With r2SCAN+D4, we obtain for tetragonal ordered K$_{0.5}$Na$_{0.5}$MgAs [P4mm, No. 99] (remark: without LO-TO splitting) a highest zone-center phonon frequency of 308 cm-1.
Calculations on Sr2ScIr4Sn3 [P-4m2] with r2SCAN yield a permittivity at 633 nm (ε1) of 0.68 and a permittivity at 633 nm (ε2) of 15.
With r2SCAN, we obtain for SrCaSn2O6 [Pmc21] a rms displacement along one axis at 298 K (Sr) of 0.077 Å, a rms displacement along one axis at 298 K (Ca) of 0.087 Å, a rms displacement along one axis at 298 K (Sn) of 0.053 Å and a rms displacement along one axis at 298 K (O) of 0.084 Å.
Calculations on amorphous Y38Al34Hf28 oxynitride with 44% N with r2SCAN+rVV10 (remark: a learned potential made the glass) yield a Cahill-Pohl minimum thermal conductivity at 300 K of 1.0 W/(m K), a Cahill-Pohl minimum thermal conductivity at high temperature of 1.1 W/(m K), a longitudinal speed of sound of 5.55 km/s and a transverse speed of sound of 2.99 km/s.
With r2SCAN+rVV10, we obtain for a film of ZnGeN$_2$(010) on trigonal Si$_3$N$_4$(10-10) a work of separation of 2.63 J/m², a shortest distance across of 1.78 Å and an interface dipole of -1.82 eV.
Calculations on orthorhombic indium gallium aluminum phosphide (InGaAlP$_3$) [Pmm2, No. 25] with r2SCAN yield a formation energy of -0.53 eV/atom.
Calculations on a F$_{\mathrm{O}}$ center in triclinic Pb$_2$B$_2$O$_5$ [P1, No. 1] (1a site, fractional coordinates 0.9, 0.43, 0.41, growth limit where the defect forms most readily) with r2SCAN with HSE06 band edges (remark: further charges may be stable) yield a formation energy with Fermi level at valence band top (charge +1) of -2.10 eV and a formation energy with Fermi level at valence band top (charge -1) of 4.04 eV.
With HSE06 + spin-orbit coupling, we obtain for electron carriers in TiBaOF4 [Pbcm, no. 57] a Seebeck coefficient at 900 K (doping 1e+18 per cm³) of -789 μV/K, a Seebeck coefficient at 900 K (doping 1e+19 per cm³) of -591 μV/K, a Seebeck coefficient at 900 K (doping 1e+20 per cm³) of -392 μV/K and a Seebeck coefficient at 900 K (doping 1e+21 per cm³) of -187 μV/K.
Calculations on KLaTi2O6 [C2/m] with SevenNet-l3i5+D3(BJ) (machine-learned potential) yield a volume of 17.0 Å³/atom.
With r2SCAN, we obtain for Ti3Pd2In3 [P-62m] a net magnetic moment of 0.08 μB/atom.
With r2SCAN+U, we obtain for tetragonal calcium nickel cobalt oxide (Ca$_2$NiCoO$_6$) [I4/m, No. 87] a unscreened plasma energy of free electrons of 2.49 eV, a least unscreened plasma energy over polarisations of 1.75 eV, a lowest plasmon of 3.74 eV, a width of clear window above plasmon of 0.00 eV, a sunlight absorbed by an opaque piece of 54 % and a daylight through a 10 nm film of 37 %.
With r2SCAN, we obtain for rhombohedral intermetallic Co$_3$Ga$_4$ [R-3m, No. 166] a vibrational free energy (50 K) of 34 meV/atom, a vibrational free energy (100 K) of 31 meV/atom, a vibrational free energy (200 K) of 15 meV/atom, a vibrational free energy (298 K) of -11 meV/atom, a vibrational free energy (600 K) of -135 meV/atom and a vibrational free energy (1000 K) of -359 meV/atom.
Calculations on rhombohedral ZnGeP$_2$ [R3m, No. 160] with r2SCAN+rVV10 yield a density of 4.18 g/cm³, an energy above competing phases of 93 meV/atom, a cohesive energy of 3.40 eV/atom and a states at Fermi level of 0.08 per eV per atom. In the lab, ZnGeP2 (I-42d) shows a density of 4.12 g/cm³ (single crystal).
With r2SCAN+rVV10, we obtain for monoclinic cesium cerium uranium telluride (Cs$_3$CeU$_2$Te$_6$) [C2/m, No. 12] an effective density of valence states at 300 K of 1e+21 per cm³, a distance to the next valence band of its spin of 0.00 eV and a distance to the valence top of the other spin of 1.45 eV.
With r2SCAN+rVV10, we obtain for Ag2InGaTe4 [I-42m] (at 300 K) a median free path (heat carriers) of 19 nm, a median speed (heat carriers) of 1.4 km/s and a median lifetime (heat carriers) of 15 ps.
With r2SCAN, we obtain for the (100) surface of cubic rhodium arsenide (Rh$_2$As) [Fm-3m, No. 225] (outermost layer 2 Rh, subsurface As) a work function of 4.66 eV.